* Cu₂Au₆Ge (C2/m, #12): r²SCAN conventional cell volume (18 atoms) 292.1 Å³, volume per atom 16.23 Å³